Computed values

Hf2O(AsO4)2 in C2/m was studied in DFT (r2SCAN), where its clamped-ion permittivity ε∞ computed with the r2SCAN functional equals 3.34. triclinic RhTa9O24 in No. 1 was studied in DFT (r2SCAN), where its clamped-ion permittivity ε∞ computed with the r2SCAN functional equals 5.59.